{"formula": "TaAlBa2O6", "sg": "P4/mmm", "xc": "GGA-PBEsol", "unit cell volume (10 atoms) [Å³]": 128.3}
{"formula": "Mo5W6Ta", "sg": "Immm", "xc": "r²SCAN", "unit cell volume (24 atoms) [Å³]": 382.3, "volume per atom [Å³]": 15.93}
{"formula": "TlInBr6", "sg": "R-3", "xc": "LDA", "cell volume (hexagonal axes, 24 atoms) [Å³]": 664.4}
{"formula": "MgPdC", "sg": "P3", "xc": "r²SCAN", "cell volume [Å³]": 970.6, "number of atoms in the cell": 72}
{"formula": "InFeBiTe4", "sg": "P4/nmm", "xc": "r²SCAN+rVV10", "unit cell volume [Å³]": 436.9, "number of atoms in the cell": 14}
{"formula": "Mg3BeS4", "sg": "P-43m", "xc": "r²SCAN+D4", "unit cell volume (8 atoms) [Å³]": 161.6}
{"formula": "SnSrN2O8", "sg": "C2/m", "xc": "GGA-PBEsol", "cell volume V (24 atoms) [Å³]": 280.1}
{"formula": "MnFe8Co3Pd4", "sg": "P4mm", "xc": "r²SCAN", "cell volume V [Å³]": 204.8, "number of atoms in the cell": 16}
{"formula": "B4 MgS", "xc": "PBE+D3(BJ)", "unit cell volume (4 atoms) [Å³]": 90.91}
{"formula": "RbNaH2O2", "sg": "Pm", "xc": "SevenNet-0 (machine-learned potential)", "unit cell volume (6 atoms) [Å³]": 103.0}
{"formula": "KCsNO8Cl", "sg": "I-4m2", "xc": "SevenNet-0 (machine-learned potential)", "volume of the unit cell [Å³]": 408.8, "number of atoms in the cell": 24, "volume per atom [Å³]": 17.03}
{"formula": "CdMg5Fe", "sg": "Ama2", "xc": "SevenNet-l3i5 (machine-learned potential)", "remark": "not the ground state", "volume of the conventional unit cell [Å³]": 571.0, "number of atoms in the cell": 28}
{"formula": "Ga3Nb4Ta", "sg": "I4/mcm", "xc": "GGA-PBEsol", "volume of the unit cell [Å³]": 527.0, "number of formula units Z": 4}
{"formula": "Eu2Ir2Sn", "sg": "Cmmm", "xc": "r²SCAN", "cell volume V (10 atoms) [Å³]": 243.9, "volume per atom [Å³]": 24.39}
{"formula": "FeMn2NaO6", "sg": "Pnma", "xc": "r²SCAN+U", "unit cell volume [Å³]": 808.8, "number of atoms in the cell": 80}
{"formula": "NaRbO", "sg": "R-3m", "xc": "AM05", "remark": "doubtful: it relaxed to a cell whose proportions differ from the given one's by over 8%", "volume of the conventional unit cell (hexagonal axes) [Å³]": 429.3, "number of formula units Z": 6}